rubidium tribromide (#62) by r2SCAN+rVV10 → volume of the unit cell (16 atoms) 544.3 Å³
Ga3Ni9C (#123) by DFT-PBE → volume of the unit cell (Z = 1) 147.0 Å³
WVBa2O6 (#1) by r2SCAN+U → volume of the unit cell 409.8 Å³, number of formula units Z 3
VTiGe2 (#25) by DFT-r2SCAN → volume of the unit cell 60.46 Å³, number of atoms in the cell 4, volume per atom 15.11 Å³
SmRhO3 (Pnma) by DFT-PBEsol → volume of the unit cell 232.8 Å³, number of atoms in the cell 20, volume per atom 11.64 Å³
L12 Pt3Ti (#221) by MACE-MPA-0 (machine-learned potential) → volume of the unit cell 61.31 Å³, number of atoms in the cell 4, volume per atom 15.33 Å³
Zn2PCl (P3m1) by PBE+D3(BJ) → volume of the unit cell 88.46 Å³, number of formula units Z 1
VMnKTe3 (#11) by r2SCAN+rVV10 → volume of the unit cell (12 atoms) 355.1 Å³
V2CrW3Pt6 (C2/m) by PET-OMat-S (machine-learned potential) (remark: not the ground state) → volume of the unit cell (24 atoms) 358.4 Å³
CuMnP (#62) by DFT-r2SCAN → volume of the unit cell 161.4 Å³, number of formula units Z 4
fergusonite yttrium niobate (#15) by r2SCAN+D3(BJ)-ATM → volume of the unit cell 293.3 Å³, number of atoms in the cell 24
In6N2P3As (#156) by vdW-DF2 → volume of the unit cell 301.4 Å³, number of atoms in the cell 12, volume per atom 25.11 Å³
HgBaSe2 (#26) by B3LYP → volume of the unit cell 543.0 Å³, number of atoms in the cell 16
Au2SrAs2 (#129) by DFT-PBE → volume of the unit cell 228.2 Å³, number of atoms in the cell 10
NdUBr6 (Amm2) by r2SCAN+rVV10 → volume of the unit cell (16 atoms) 478.1 Å³
ZnAgSi (#187) by DFT-PBE → volume of the unit cell 153.8 Å³, number of atoms in the cell 9
Au3CsSe2 (#164) by DFT-PBE → volume of the unit cell 207.3 Å³, number of formula units Z 1, volume per atom 34.55 Å³
Sc3AlO6 (#8) by DFT-PBEsol → volume of the unit cell 223.3 Å³, number of formula units Z 2
CuSrLiCl5F (#1) by DFT-PBEsol → volume of the unit cell (9 atoms) 186.8 Å³
aluminium sulphide (#167) by DFT-r2SCAN → volume of the unit cell (hexagonal axes, Z = 6) 516.0 Å³
InAlO3 (R3) by DFT-PBEsol → volume of the unit cell (hexagonal axes) 325.4 Å³, number of formula units Z 6
W2NbTa3Hf2Si4 (#6) by DFT-PBEsol → volume of the unit cell 191.2 Å³, number of atoms in the cell 12, volume per atom 15.93 Å³
Heusler SnTiPd2 by DFT (LDA) → volume of the unit cell (16 atoms) 252.6 Å³
Ru7Ti4Ge6 (#229) by DFT-r2SCAN → volume of the unit cell (34 atoms) 503.9 Å³